Q: What does r²SCAN give for ScPtGa<sub>5</sub> [P4/mmm, no. 123]?
A: The gallium 4p occupation number per atom is 2.1 and the occupied Ga 4p band center relative to the Fermi level is -4.25 eV.

Q: What does HSE give for Mg2Zn4Se3Te3 [P3m1]?
A: The calculated band gap E<sub>g</sub> is 1.60 eV.

Task: estimate the HSE result for RbKYb2P2 [P4mm].
Answer: calculated band gap E<sub>g</sub> 1.49 eV

Task: estimate the r²SCAN + spin-orbit coupling result for Ga<sub>2</sub>GeTe [I-42d, no. 122] (remark: The undoped crystal's own electrons and holes change the coefficient by 10 μV/K or more up to 10¹⁸ per cm³ at 900 K, and the second set's often at heavier doping and lower temperature too. Those values hang on the gap, and on giving electrons and holes the same relaxation time. r2SCAN usually makes a gap too narrow. HSE06 gives these bands a gap of 1.00 eV).
Answer: undoped electrical conductivity over relaxation time along the a axis at 600 K 0.0059 ×10¹⁸ per Ω m s, undoped electrical conductivity over relaxation time along the a axis at 900 K 0.11 ×10¹⁸ per Ω m s, intrinsic σ/τ along c at 600 K 0.0054 ×10¹⁸ per Ω m s and intrinsic σ/τ along c at 900 K 0.10 ×10¹⁸ per Ω m s

Task: estimate the r²SCAN result for CaRh<sub>2</sub>PdC [P4/mmm, no. 123].
Answer: g(E<sub>F</sub>) 0.18 per eV per atom

Q: What does r²SCAN give for CaPdGe [Imm2, no. 44]?
A: The elastic stiffness C44 is 40.0 GPa, the elastic stiffness C55 is 44.9 GPa and the elastic stiffness C66 is 31.3 GPa.

Task: estimate the r²SCAN+rVV10 result for the Ni<sub>2</sub>Si (100) (Pnma)/CuInS<sub>2</sub> (101) (I-42d) interface.
Answer: d<sub>min</sub> (film–substrate) 2.19 Å and dipole potential step across the interface -0.62 eV

Q: What does r²SCAN+rVV10 give for Cs<sub>2</sub>TcBrCl<sub>5</sub> [I4mm, no. 107]?
A: The largest sphere-integrated spin magnetic moment is 2.07 μB.

Task: estimate the GGA-PBEsol result for TiNbAu [P4/nmm].
Answer: single-crystal elastic constant C33 248.3 GPa, single-crystal elastic constant C44 53.96 GPa, direction-averaged Drude plasma frequency 4.771 eV, basal-plane Drude plasma energy ħω_p 5.205 eV, c-axis unscreened plasma energy 3.755 eV and ρ<sub>0λ</sub> averaged over transport directions 9.039 10⁻¹⁶ Ω m²

Task: estimate the Boltzmann equation in the hybrid HSE06 result for Ag<sub>2</sub>ZnSiTeS<sub>3</sub> [Cm, no. 8] (temperature: 300).
Answer: orientationally averaged κ<sub>ph</sub> at T = 300 K from the BTE with HSE06 force constants 0.99 W/m·K, HSE06-BTE phonon thermal conductivity at 300 K, minimised over all directions 0.79 W/m·K, max/min LTC anisotropy at 300 K (DFT-HSE06 + BTE) 1.41, mode-averaged relative phonon linewidth ⟨Γ/ω⟩ (HSE06 + BTE, 300 K) 4.72 % and proportion of lattice thermal conductivity due to interband phonon tunnelling at 300 K (Boltzmann transport, HSE06) 11.13 %

Task: estimate the r²SCAN+rVV10 result for Ga4BiAs3 [P-43m].
Answer: pressure coefficient of the highest-frequency mode 5.2 cm-1/GPa, −∂ln ν/∂ln V for the topmost phonon mode 1.36, minimum mode Grüneisen parameter for frequencies at or above 50 cm-1 -1.5 and bulk modulus of elasticity 64 GPa

Q: What does HSE give for C on Si's site next to interstitial Cl in diamond cubic Si [Fd-3m] (remark: the host may rearrange around C_Si–Cl_i(0))?
A: The E<sub>bind</sub> (neutral pair from neutral constituents, energy released on pairing) is 0.53 eV.